Calculated properties

1. double perovskite La2NiPtO6: r²SCAN+U maximum spin moment within an atomic sphere 1.67 Bohr magnetons, energy of the most stable non-altermagnetic spin configuration with respect to the most stable altermagnetic one -7.1 meV per magnetic atom
2. GdFeO3-type YTiO3, Sc_Y, site fraction 1/8: MACE-MPA-0 (machine-learned potential) substitution energy 0.5 eV
3. ZnCdC2N4 [P2/m]: DD-r²SCANH calculated bandgap energy 4.0 eV
4. intermetallic La3Ni8Zn [R3m]: r2SCAN density of states at the Fermi energy 0.52 per eV per atom
5. AlB2-type TaB2: MS1 mean density of states in a window of roughly ±0.2 eV centred on EF 0.329 states/eV per atom, mean Fermi velocity ⟨vF⟩ 9.092 10⁵ m/s
6. intermetallic Ta4W3Fe [Pmmm]: r2SCAN density of states at the Fermi level with spin-orbit coupling 0.49 per eV per atom, E_coh with spin-orbit coupling 7.24 eV/atom
7. GaAsSb (Sb fraction 0.8125)/InGaAs (In fraction 0.625) (substrate: InP(110)): HSE06 with spin–orbit coupling CBM of In0.625Ga0.375As relative to GaAs0.1875Sb0.8125 -0.725 eV, VBM of GaAs0.1875Sb0.8125 relative to In0.625Ga0.375As 0.653 eV, calculated Eg(GaAs0.1875Sb0.8125) 0.625 eV, calculated Eg(In0.625Ga0.375As) 0.553 eV
8. HgCd3S3Te [R3m]: PBEsol E_f -0.5 eV/atom
9. Hf3N [P6322]: r2SCAN N_5d(EF) of Hf in states/(eV·Hf atom) 0.29, N_2p(EF) of N in states/(eV·N atom) 0.026
10. K2CaH3F [Immm], +0.5% biaxial strain in the (001) plane: PET-MAD-S 1.6 (machine-learned potential) lowest ω_opt(Γ) (< 0 if imaginary) 59.61 1/cm
11. Ga2Al2NP3 [P3m1], (11-20) slab, 9.2 Å slab: SCAN+rVV10 (remark: doubtful: it includes the strain energy of another functional's geometry) E_surf 0.6 J/m²
12. cadmium indium selenide Cd2In2Se5 [Pm]: HSE06 calculated minimum direct band gap 1.25 eV